When InSb2S4F [C2/m] is calculated with r2SCAN+rVV10, the hole density of states mass is 2.4 m_e, the effective density of valence states at 300 K is 9.3e+19 per cm³ and the distance to the next valence band is 0.10 eV. When Cl4CsP [C2/m] is calculated with r2SCAN+rVV10, the hole density of states mass is 6.5 m_e, the effective density of valence states at 300 K is 4.1e+20 per cm³ and the distance to the next valence band is 0.01 eV.